Computed values

TaVGe [P-62m] / DFT-r2SCAN / V–Ge nearest-neighbor distance: 2.45 Å / Ta–Ge nearest-neighbor distance: 2.69 Å
LaZnSi2 [I41/amd] / DFT-r2SCAN / Si–Si nearest-neighbor distance: 2.33 Å / Zn–Si nearest-neighbor distance: 2.62 Å / La–Si nearest-neighbor distance: 3.17 Å
Ca10(PO4)6Te [P-3] / DFT-r2SCAN / P–O nearest-neighbor distance: 1.53 Å / Ca–O nearest-neighbor distance: 2.33 Å / Ca–Te nearest-neighbor distance: 3.10 Å
LiHoPtSn [F-43m] / DFT-r2SCAN / Ho–Pt nearest-neighbor distance: 2.89 Å / Li–Ho nearest-neighbor distance: 2.89 Å / Li–Sn nearest-neighbor distance: 2.89 Å
V4CH3 [R-3m] / DFT-r2SCAN / V–H nearest-neighbor distance: 1.98 Å / V–C nearest-neighbor distance: 2.00 Å
HfZrMnCo [F-43m] / DFT-r2SCAN / Hf–Mn nearest-neighbor distance: 2.74 Å / Zr–Co nearest-neighbor distance: 2.74 Å
K2Cm2Ti3O10 [I4/mmm] / DFT-r2SCAN / Ti–O nearest-neighbor distance: 1.75 Å / Cm–O nearest-neighbor distance: 2.50 Å / K–O nearest-neighbor distance: 2.74 Å
RaCdOSe [P63mc] / r²SCAN+rVV10 / Cd–O nearest-neighbor distance: 2.11 Å / Ra–O nearest-neighbor distance: 2.63 Å / Cd–Se nearest-neighbor distance: 2.70 Å
C14H14BrNO4 [P21] / r²SCAN+rVV10 / C–H nearest-neighbor distance: 1.08 Å / C–O nearest-neighbor distance: 1.22 Å / O–N nearest-neighbor distance: 1.22 Å / C–C nearest-neighbor distance: 1.38 Å / C–Br nearest-neighbor distance: 1.90 Å
Y2Zn2In3 [Cmcm] / DFT-r2SCAN / Zn–In nearest-neighbor distance: 2.62 Å / Y–In nearest-neighbor distance: 3.20 Å
ordered AuIn0.5Ga0.5Te2 [I-42m] / r²SCAN+rVV10 / Ga–Te nearest-neighbor distance: 2.65 Å / Au–Te nearest-neighbor distance: 2.71 Å / In–Te nearest-neighbor distance: 2.84 Å
C4H7LiO2 [P21/c] / r²SCAN+rVV10 / H–C nearest-neighbor distance: 1.09 Å / C–O nearest-neighbor distance: 1.26 Å / Li–O nearest-neighbor distance: 1.90 Å
K2CuCrS4 [Fddd] / r²SCAN+rVV10 / Cr–S nearest-neighbor distance: 2.14 Å / Cu–S nearest-neighbor distance: 2.27 Å / K–S nearest-neighbor distance: 3.24 Å
CaCu2Ga5 [Immm] / DFT-r2SCAN / Cu–Ga nearest-neighbor distance: 2.39 Å / Ca–Cu nearest-neighbor distance: 3.16 Å
FeIr3 [P4/mmm] / DFT-r2SCAN / Fe–Ir nearest-neighbor distance: 2.63 Å / Ir–Ir nearest-neighbor distance: 2.72 Å
CoRhPd [Cmcm] / DFT-r2SCAN / Co–Co nearest-neighbor distance: 2.32 Å / Co–Pd nearest-neighbor distance: 2.51 Å / Co–Rh nearest-neighbor distance: 2.59 Å
Pd5Pt2Ag2 [P-1] / DFT-r2SCAN / Pd–Pt nearest-neighbor distance: 2.76 Å / Pt–Pt nearest-neighbor distance: 2.76 Å / Pd–Ag nearest-neighbor distance: 2.77 Å / Pd–Pd nearest-neighbor distance: 2.78 Å
Y2FeIr4Si3 [P-4m2] / DFT-r2SCAN / Ir–Si nearest-neighbor distance: 2.36 Å / Fe–Ir nearest-neighbor distance: 2.43 Å / Y–Ir nearest-neighbor distance: 3.12 Å
Sc5CO5 [C2/m] / DFT-r2SCAN / Sc–O nearest-neighbor distance: 2.11 Å / Sc–C nearest-neighbor distance: 2.19 Å
BiIn2Te4 [I4/m] / r²SCAN+rVV10 / In–Te nearest-neighbor distance: 2.82 Å / Bi–Te nearest-neighbor distance: 3.16 Å
Nb14WAu [Cmmm] / DFT-r2SCAN / Nb–Nb nearest-neighbor distance: 2.78 Å / Nb–W nearest-neighbor distance: 2.78 Å / Nb–Au nearest-neighbor distance: 2.85 Å
Ba2MgAg3Sn4 [P-4m2] / DFT-r2SCAN / Ag–Sn nearest-neighbor distance: 2.78 Å / Mg–Sn nearest-neighbor distance: 2.88 Å / Ba–Ag nearest-neighbor distance: 3.63 Å
Ce2NpZrN4 [P2/m] / DFT-r2SCAN / Zr–N nearest-neighbor distance: 2.30 Å / Np–N nearest-neighbor distance: 2.40 Å / Ce–N nearest-neighbor distance: 2.50 Å
La2Ni3CuGe4 [P-4m2] / DFT-r2SCAN / Ni–Ge nearest-neighbor distance: 2.41 Å / Cu–Ge nearest-neighbor distance: 2.46 Å / La–Ge nearest-neighbor distance: 3.19 Å
YbGeBr4 [P2/m] / r²SCAN+rVV10 / Ge–Br nearest-neighbor distance: 2.83 Å / Yb–Br nearest-neighbor distance: 2.86 Å
V12RhGe3 [Pmmm] / DFT-r2SCAN / V–V nearest-neighbor distance: 2.25 Å / V–Ge nearest-neighbor distance: 2.62 Å / V–Rh nearest-neighbor distance: 2.62 Å
ordered SnTe0.5S0.5 [Pmc21] / r²SCAN+rVV10 / Sn–S nearest-neighbor distance: 2.59 Å / Sn–Te nearest-neighbor distance: 2.94 Å
NaBa2Al2H11 [I4/mmm] / DFT-r2SCAN / Al–H nearest-neighbor distance: 1.64 Å / Ba–H nearest-neighbor distance: 2.69 Å / Na–H nearest-neighbor distance: 2.81 Å
Sc6Ni5Ge [Cmmm] / DFT-r2SCAN / Sc–Ni nearest-neighbor distance: 2.70 Å / Sc–Ge nearest-neighbor distance: 2.79 Å
LaMoN3 [Ama2] / DFT-r2SCAN / Mo–N nearest-neighbor distance: 1.78 Å / La–N nearest-neighbor distance: 2.45 Å
SrMg2Au4 [I4/mmm] / DFT-r2SCAN / Au–Au nearest-neighbor distance: 2.81 Å / Mg–Mg nearest-neighbor distance: 2.83 Å / Sr–Au nearest-neighbor distance: 3.05 Å
ErNi2Si2 [I4/mmm] / DFT-r2SCAN / Ni–Si nearest-neighbor distance: 2.28 Å / Er–Si nearest-neighbor distance: 3.02 Å